DFT results

* tetragonal Lu5Si3O (I4/mcm, #140): r²SCAN B0 81 GPa
* MgZn2Ti3O8 (C2/m): r2SCAN+U B0 172 GPa
* orthorhombic NbZrP (Pnma, #62): r²SCAN B0 180 GPa
* monoclinic MoCu3La4O12 (P21/m, #11): r2SCAN+U B0 116 GPa
* monoclinic Y2CeK3Se6 (C2/m, #12): r2SCAN+rVV10 B0 40 GPa
* Ba3Mg2Cu2P4 (P-3m1): r²SCAN B0 59 GPa
* tetragonal Si3C (P-4m2, #115): r²SCAN B0 132 GPa
* SrPdIrO6 (P-31c): r²SCAN B0 103 GPa